DFT results

crystal  method  largest longitudinal e [C/m²]  largest longitudinal d [pC/N]  largest shear d [pC/N]  size of hydrostatic d [pC/N]  largest longitudinal g [mV m/N]  largest thickness coupling k2 [%]
defect chalcopyrite ZnAl₂Se₄  DFT-r2SCAN  0.11  1.4  2.7  0.0  19.0  0.2